Simulation summary

r2SCAN + SOC run on Sc3Ga5O12 (space group Ia-3d) finished: spin splitting ΔE_VB = 0.00 meV, spin-splitting parameter α of the valence band = 0.00 eV Å, energy separation of the spin-split conduction bands = 0.00 meV, linear spin-splitting coefficient of the conduction band = 0.00 eV Å
DD-RSH-CAM run on CuSrSeF (space group P4/nmm), V_Cu finished: (0/−) charge transition level above the VBM = 0.11 eV, (0/−) charge transition level below the CBM = 3.34 eV
MACE-MPA-0 (machine-learned potential) run on Ru2Mo3Cr (space group R-3m), +2.4% (11-20) biaxial strain, out-of-plane dimension fixed (remark: without LO-TO splitting) finished: highest phonon wavenumber at q = 0 (without LO–TO splitting) = 186 cm^-1
r2SCAN+rVV10 run on LaAsSe (space group I4/mmm) finished: 400–700 nm absorption cross section per volume of a sphere in water in the small-particle limit = 23 μm²/μm³, 700–1350 nm absorption cross section per volume of a sphere in water in the small-particle limit = 5.8 μm²/μm³
LDA run on InRh2P(100) surface (space group Pmmn), 5.3-Å-thick slab (remark: doubtful: it includes the strain energy of another functional's geometry) finished: surface energy σ = 1.80 J m-2
r2SCAN run on Sn5Ni2La4 (space group C2/m) finished: K_0 = 68 GPa
HSE06 run on In4TeN3 (space group Pm-3m) (remark: doubtful: it includes the strain energy of another functional's geometry) finished: E_mix (ref. InTe and InN, both Fm-3m) = 866.9 meV per atom
r2SCAN + SOC run on SnAu2F8 (space group P-1) (remark: The undoped crystal's own electrons and holes change the coefficient by 10 μV/K or more up to 10¹⁸ per cm³ at 900 K, and the second set's often at heavier doping and lower temperature too. Those values hang on the gap, and on giving electrons and holes the same relaxation time. r2SCAN usually makes a gap too narrow. HSE06 gives these bands a gap of 3.03 eV; The holes are so heavy that they may hop rather than move in bands, which the calculation assumes) finished: undoped thermopower at 900 K with ∇T along the direction of best electrical conduction = -990 uV/K, Seebeck coefficient α without doping (second most conductive axis, T = 900 K) = -305 uV/K, undoped Seebeck coefficient along the third-best conducting direction at 900 K = -66 uV/K
r2SCAN run on Zn4Cu5Sr2 (space group Fmmm) finished: reflectance at 450 nm = 58 %, reflectance at 550 nm = 72 %, reflectance at 633 nm = 75 %, reflectance at 650 nm = 74 %
r2SCAN+rVV10 shifted to the HSE06 gap run on C12H8F3N3O (space group P-1) finished: energy at which direct absorption first reaches 1 per micrometre = 3.77 eV, calculated excess of the optical onset over the energy gap = 0.06 eV, energy at which direct absorption first reaches 10 per micrometre = 3.91 eV, 589 nm absorption coefficient due to k-conserving transitions = 0.00 per μm, limiting efficiency of a 0.5-micrometre-thick solar cell based on the direct absorption spectrum = 0.3 %
r2SCAN+rVV10 run on Si–C–O–H glass (44 at.% Si, 26 at.% C, 6 at.% O and 24 at.% H, ρ = 2.116 g/cm³) (remark: a learned potential made the glass) finished: P = -2.4 GPa
r2SCAN run on Al2TiHf (space group P4/mmm) finished: K_0 = 118 GPa
HSE06 run on ScO glass (atomic ratio Sc:O = 40:60), C_Sc, avg. over sites (remark: this method missed its lab check; a learned potential made the glass) finished: vertical transition level (0 → +1) relative to the valence band maximum = 2.09 eV, E_CBM − ε_vert(0→+1) = 3.39 eV, vertical transition level (-1 → 0) relative to the valence band maximum = 0.76 eV, E_CBM − ε_vert(-1→0) = 4.72 eV
r2SCAN run on MnVAs (space group Pnma) finished: V magnetic moment = -2.06 μ_B, Mn magnetic moment = 3.21 μ_B, As magnetic moment = 0.03 μ_B
PBEsol run on Sr2InO4 (space group I4/mmm) finished: lowest optical phonon frequency at Γ (imaginary shown as negative) = 25.49 cm^-1
r2SCAN shifted to the HSE06 gap run on Ag2SiF8 (space group C2/m) finished: refractive index in the long-wavelength limit = 1.75, optical dielectric constant = 3.05, refractive index at a wavelength of 589 nm = 1.90, optical anisotropy Δn in the long-wavelength limit = 0.306, birefringence (λ = 589 nm) = 0.454, energy at which direct absorption first reaches 1 per micrometre = 2.70 eV